Computed values

Calculations on a S-on-Br substitution in CsNb4Br11 (No. 51) (site 4j at 0.09 0.5 0.22, in the growth that favours it most) with r2SCAN+rVV10 with HSE06 band edges yield a defect formation energy E^f for a mid-gap Fermi level of 0.55 eV.
Calculations on ScCoIr2B (No. 123) with r2SCAN + SOC yield a μ₀M_spin of 0.26 T.
With r2SCAN meta-GGA, we obtain for Ti10Ga6C (No. 162) a Ti 3d orbital occupancy per atom of 2.8, an occupied Ti 3d band centre relative to EF of -1.47 eV, a Ga 4s orbital occupancy per atom of 1.2, an occupied Ga 4s band centre relative to EF of -6.51 eV, a Ga 4p orbital occupancy per atom of 2.6 and an occupied Ga 4p band centre relative to EF of -2.18 eV.
With HSE06 with spin-orbit coupling where it matters, averaged at 300 K, over all directions, we obtain for Li4VO4F (No. 4) (carriers: both) an average hole effective mass (HSE06) of 9.16 mₑ.
With r2SCAN meta-GGA, we obtain for Pb2BiSbO8 (No. 65) a m*_DOS (electrons) of 1.2 mₑ, a conduction band effective density of states Nc at room temperature of 3.3e+19 cm^-3, an energy separation between the two lowest conduction bands of 1.17 eV, a hole effective mass mp* of 0.57 mₑ, a hole DOS mass mdh of 2.1 mₑ and an effective DOS Nv (T = 300 K) of 7.6e+19 cm^-3.
With r2SCAN+rVV10, we obtain for PtSe2 (0001)/Cu2GeS3 (010) a shortest interatomic distance across the interface of 3.20 Å and a dipole-induced potential shift at the interface of 0.00 eV.
Calculations on ordered Ga0.2Al0.8N (No. 160) (at 4 GPa) with DFT (PBEsol) yield a lowest optical phonon frequency at Γ (imaginary shown as negative) of 108.2 cm⁻¹, a mean κ_lat (T = 300 K) of 139.6 W/mK, a basal-plane (⊥ c) lattice thermal conductivity at room temperature of 178.0 W/mK and an isotropic average of the lattice thermal conductivity tensor at room temperature in the absence of isotopic disorder of 144.7 W/mK.
With HSE06 hybrid DFT, we obtain for K3CeBi2S6 (No. 12) a calculated bandgap of 3.00 eV.
Calculations on Li5V12O30 (No. 12) with r2SCAN meta-GGA (remark: the magnetic order is undecided) yield a magnetization M of 0.11 μ_B/atom.
Calculations on the Rb2Pt3US6 (011) surface (No. 69) (terminated by 2 S over RbS) with r2SCAN meta-GGA yield a μ_loc (topmost U atoms) of 1.26 μ_B.
Calculations on In2GaNSb2 (No. 156) (-1.5% biaxial strain in the (11-20) plane) with PET-OMat-S (machine-learned potential) yield a strain energy Es of 3.014 meV atom⁻¹ and a mean biaxial stress (tension positive) of -1.223 GPa.
With r2SCAN meta-GGA, we obtain for SrCrN2 (No. 14) a second-order elastic constant C46 of 5.4 GPa.